Calculations on tetragonal MgZr3Zn2 (space group P4/mmm) with r2SCAN meta-GGA yield an energy above hull of 47 meV/atom, a cohesive energy of 3.80 eV/atom, a states at Fermi level of 0.28 per eV per atom, an unenhanced Sommerfeld coefficient of 3.90 mJ/(mol K²) and a density of 6.09 g/cm³. With r2SCAN meta-GGA, we obtain for Rb3V5O14 (space group P31m) an isochoric heat capacity (50 K) of 114 J/(mol K), an isochoric heat capacity (100 K) of 213 J/(mol K), an isochoric heat capacity (200 K) of 341 J/(mol K), an isochoric heat capacity (298 K) of 411 J/(mol K), an isochoric heat capacity (600 K) of 499 J/(mol K) and an isochoric heat capacity (1000 K) of 530 J/(mol K). Calculations on monoclinic Ti4Cr2Ga3C3 (space group C2/c) with r2SCAN meta-GGA yield an energy above hull of 56 meV/atom, a cohesive energy of 5.37 eV/atom, a states at Fermi level of 0.36 per eV per atom, an unenhanced Sommerfeld coefficient of 10.2 mJ/(mol K²) and a density of 5.89 g/cm³. With r2SCAN meta-GGA, we obtain for MgSiAsP (space group I212121) a vibrational entropy (50 K) of 8.0 J/(mol K), a vibrational entropy (100 K) of 27.6 J/(mol K), a vibrational entropy (200 K) of 68.0 J/(mol K), a vibrational entropy (298 K) of 100.0 J/(mol K), a vibrational entropy (600 K) of 164.0 J/(mol K) and a vibrational entropy (1000 K) of 213.6 J/(mol K). Calculations on hexagonal NiNb3S6 (space group P6322) with PBEsol+DMFT at 600 K with a fixed double counting yield a magnetic ions' share of the states at the poorer edge of the gap by DMFT, taken as 0 if there is no gap or a wide band sets it of 0.00 % and an electronic heat capacity coefficient by DMFT of 42.5 mJ/(mol K²). With PET-MAD, harmonic, at constant volume, on a structure that the potential relaxed and DFT didn't, we obtain for monoclinic BaAgC (space group C2/m) a harmonic heat capacity at 298 K by a learned potential of 59.7 J/(mol K). Calculations on MnSnAl (space group P42/mmc) (on the lattice of MnGaAl) with PBEsol+DMFT yield an electronic heat capacity coefficient γ of 22.587 mJ/(mol K²). Calculations on tetragonal Rh3Ir2Cu (space group P4/mmm) with r2SCAN meta-GGA yield an energy above hull of 31 meV/atom, a cohesive energy of 5.73 eV/atom, a states at Fermi level of 1.03 per eV per atom, an unenhanced Sommerfeld coefficient of 14.58 mJ/(mol K²), a density of 15.44 g/cm³ and a formation energy with spin-orbit coupling of -0.001 eV/atom. Calculations on tetragonal CaCoNiGe2 (space group I-4m2) with PBEsol+DMFT yield an electronic heat capacity coefficient γ of 14.905 mJ/(mol K²). Calculations on monoclinic Rh3SbTe5 (space group Pm) with PET-MAD, harmonic, on a structure that the potential relaxed and DFT didn't yield a ratio of the lowest phonon gap's upper edge to its lower (1 if there is no gap) by a learned potential of 1, a zero-point energy by a learned potential of 26.3 meV per atom and a vibrational entropy at 298 K by a learned potential of 330.3 J/(mol K). With r2SCAN meta-GGA, we obtain for rhombohedral Sc2MgAu4Sn (space group R-3m) an energy above hull of 88 meV/atom, a cohesive energy of 4.05 eV/atom, a states at Fermi level of 0.48 per eV per atom, an unenhanced Sommerfeld coefficient of 8.96 mJ/(mol K²), a density of 11.17 g/cm³ and a formation energy with spin-orbit coupling of -0.724 eV/atom. Calculations on Pd3InC (space group Pm-3m) with PBEsol+DMFT yield an electronic heat capacity coefficient γ of 4.285 mJ/(mol K²). With r2SCAN meta-GGA, we obtain for tetragonal MgZr3Rh2 (space group P4mm) an energy above hull of 75 meV/atom, a cohesive energy of 5.46 eV/atom, a states at Fermi level of 0.53 per eV per atom, an unenhanced Sommerfeld coefficient of 7.44 mJ/(mol K²) and a density of 7.39 g/cm³. With r2SCAN meta-GGA, we obtain for Sc2AsS (space group P63/mmc) an energy above hull of 35 meV/atom, a cohesive energy of 5.31 eV/atom, a states at Fermi level of 0.47 per eV per atom, an unenhanced Sommerfeld coefficient of 4.40 mJ/(mol K²) and a density of 4.21 g/cm³. Calculations on monoclinic Sc3AsTe3 (space group P21/m) with r2SCAN+rVV10 yield a vibrational entropy (50 K) of 30.1 J/(mol K), a vibrational entropy (100 K) of 93.1 J/(mol K), a vibrational entropy (200 K) of 191.1 J/(mol K), a vibrational entropy (298 K) of 256.2 J/(mol K), a vibrational entropy (600 K) of 375.2 J/(mol K) and a vibrational entropy (1000 K) of 463.4 J/(mol K). Calculations on orthorhombic Rh2Pt7 (space group Fmmm) (at the lattice parameters of Co2Pt7) with PBEsol+DMFT yield an electronic heat capacity coefficient γ of 47.583 mJ/(mol K²). With r2SCAN+U, we obtain for tapiolite-(Mn) (manganese tantalate) (MnTa2O6) an isochoric heat capacity (50 K) of 27.9 J/(mol K), an isochoric heat capacity (100 K) of 72.0 J/(mol K), an isochoric heat capacity (200 K) of 137.7 J/(mol K), an isochoric heat capacity (298 K) of 171.9 J/(mol K), an isochoric heat capacity (600 K) of 207.9 J/(mol K) and an isochoric heat capacity (1000 K) of 217.8 J/(mol K). Calculations on orthorhombic Al3Ni2 (space group Immm) (-1% biaxial strain parallel to (100)) with PBEsol+DMFT yield an electronic heat capacity coefficient γ of 5.225 mJ/(mol K²). Calculations on Ba5ScTi4O15 (space group Cm) with r2SCAN meta-GGA yield an energy above hull of 19 meV/atom, a cohesive energy of 6.37 eV/atom, a states at Fermi level of 0.28 per eV per atom, an unenhanced Sommerfeld coefficient of 16.2 mJ/(mol K²) and a density of 5.80 g/cm³. Calculations on monoclinic Ta2MoCN2 (space group Pm) with PBEsol+DMFT yield an electronic heat capacity coefficient γ of 2.268 mJ/(mol K²). With r2SCAN+rVV10, harmonic, we obtain for cubic In4SbAs3 (space group P-43m) a top of the phonon spectrum by r2SCAN of 219 cm⁻¹, a vibrational entropy at 298 K by r2SCAN of 319.2 J/(mol K), a most imaginary phonon (negative, or 0 if there is none) by r2SCAN of 0 cm⁻¹, a root-mean-square displacement of Sb along one axis at 0 K by r2SCAN of 0.0395 Å, a mean frequency of Sb's vibrations by r2SCAN of 131 cm⁻¹ and a mean force constant of Sb by r2SCAN of 152 N/m. With r2SCAN meta-GGA, we obtain for MnIrGe2 (space group C2/m) an energy above hull of 127 meV/atom, a cohesive energy of 4.72 eV/atom, a states at Fermi level of 0.39 per eV per atom, an unenhanced Sommerfeld coefficient of 3.68 mJ/(mol K²), a density of 10.45 g/cm³ and a formation energy with spin-orbit coupling of -0.180 eV/atom. Calculations on NiRu2Pt8 (space group C2/m) with r2SCAN meta-GGA yield an energy above hull of 30 meV/atom, a cohesive energy of 5.72 eV/atom, a states at Fermi level of 1.15 per eV per atom, an unenhanced Sommerfeld coefficient of 29.8 mJ/(mol K²), a density of 18.77 g/cm³ and a formation energy with spin-orbit coupling of -0.018 eV/atom. Calculations on Sc3RhPtGa3Ge (space group P-6) with r2SCAN meta-GGA yield an energy above hull of 0.0 meV/atom, a cohesive energy of 4.94 eV/atom, a states at Fermi level of 0.41 per eV per atom, an unenhanced Sommerfeld coefficient of 8.55 mJ/(mol K²), a density of 7.61 g/cm³ and a formation energy with spin-orbit coupling of -0.980 eV/atom.